With DFT (r2SCAN), we obtain for Mo$_3$V in Fm-3m a mean V on-site force constant of 190 N/m and a mean Mo on-site force constant of 244 N/m.
Calculations on weberite-type TaDy$_3$O$_7$ in C222$_1$ with DFT (r2SCAN) yield a mean Dy on-site force constant of 223 N/m, a mean Ta on-site force constant of 509 N/m and a mean O on-site force constant of 204 N/m.
Calculations on RbBa$_2$N$_{15}$ in P2/c with DFT (r2SCAN) yield a mean Rb on-site force constant of 32 N/m, a mean Ba on-site force constant of 79 N/m and a mean N on-site force constant of 688 N/m.
Calculations on MoMgCa$_2$O$_6$ in P2$_1$/c with DFT (r2SCAN) yield a mean Ca on-site force constant of 121 N/m, a mean Mg on-site force constant of 173 N/m, a mean Mo on-site force constant of 582 N/m and a mean O on-site force constant of 205 N/m.
Calculations on SnAg$_2$SrSe$_2$S$_2$ in C2 with r2SCAN+rVV10 yield a mean Ag on-site force constant of 57 N/m, a mean Sr on-site force constant of 40 N/m, a mean Sn on-site force constant of 219 N/m, a mean Se on-site force constant of 104 N/m and a mean S on-site force constant of 108 N/m.
Calculations on spinel Cu$_2$GeO$_4$ with DFT (r2SCAN) yield a mean Cu on-site force constant of 231 N/m, a mean Ge on-site force constant of 506 N/m and a mean O on-site force constant of 243 N/m.
Calculations on Ga$_2$Cu$_2$Se$_3$S in C2 with DFT (r2SCAN) yield a mean Cu on-site force constant of 65 N/m, a mean Ga on-site force constant of 155 N/m, a mean Se on-site force constant of 149 N/m and a mean S on-site force constant of 158 N/m.
With DFT (r2SCAN), we obtain for PdSrTeO$_6$ in P312 a mean Sr on-site force constant of 99 N/m, a mean Pd on-site force constant of 630 N/m, a mean Te on-site force constant of 695 N/m and a mean O on-site force constant of 235 N/m.
Calculations on Rb2Cd2(SO4)3 in P213 with DFT (r2SCAN) yield a mean Rb on-site force constant of 30 N/m, a mean Cd on-site force constant of 139 N/m, a mean S on-site force constant of 1230 N/m and a mean O on-site force constant of 355 N/m.
With DFT (r2SCAN), we obtain for HoLiS$_2$ in R-3m a mean Li on-site force constant of 16 N/m, a mean Ho on-site force constant of 152 N/m and a mean S on-site force constant of 106 N/m.
Calculations on RbVSe2 in Fddd with r2SCAN+rVV10 yield a mean Rb on-site force constant of 22 N/m, a mean V on-site force constant of 215 N/m and a mean Se on-site force constant of 111 N/m.
Calculations on SiO2 in I-42d with DFT (r2SCAN) yield a mean Si on-site force constant of 797 N/m and a mean O on-site force constant of 420 N/m.